Simulation summary

| formula | symmetry | method | result |
|---|---|---|---|
| Tl(0001) in contact with CoO-terminated delafossite-type PtCoO2(01−11) | - | r²SCAN+rVV10 | interface separation energy 1.68 J/m^2; work of adhesion (capped at twice the metal surface energy) 0.94 J/m^2; Young's contact angle 0 degrees; interfacial distance 1.43 angstrom |
| GaInCuZr | Pmmm | r2SCAN | absorptive part of the interband relative permittivity at 0.5 eV 22; absorptive part of the interband relative permittivity at 0.75 eV 22; absorptive part of the interband relative permittivity at 1 eV 21; absorptive part of the interband relative permittivity at 1.25 eV 18; absorptive part of the interband relative permittivity at 1.5 eV 17; absorptive part of the interband relative permittivity at 2 eV 19 |
| tetragonal MgH2(110) covered by tetragonal HfO2(100) | - | r²SCAN+rVV10 | work of separation per unit area 1.32 J/m^2; shortest interfacial contact distance 1.91 angstrom; dipole-induced potential shift at the interface -1.18 eV |
| AgGeIO6 | P-31c | r2SCAN | ⟨V_Bader⟩(Ag) 18.8 Å^3; ⟨V_Bader⟩(Ge) 6.2 Å^3; ⟨V_Bader⟩(I) 8.8 Å^3; ⟨V_Bader⟩(O) 13.7 Å^3 |
| La6GeSe4 | Cmcm | r²SCAN+rVV10 | magnetic moment 0.2 Bohr magnetons per atom |
| Zn3Ca2Ge | Fmmm | r2SCAN | volume 21 Å³ per atom |
| Pd7Zn | I4/mmm | r2SCAN | density of states within about 0.2 eV of the Fermi energy 1.211 states/eV per atom |
| Pt2AgSe3 | P-3m1 | r2SCAN | vibrational Helmholtz energy A_vib at 50 K 26 meV/atom; vibrational Helmholtz energy A_vib at 100 K 20 meV/atom; vibrational Helmholtz energy A_vib at 200 K -3 meV/atom; vibrational Helmholtz energy A_vib at 298 K -37 meV/atom; vibrational Helmholtz energy A_vib at 600 K -186 meV/atom; vibrational Helmholtz energy A_vib at 1000 K -443 meV/atom |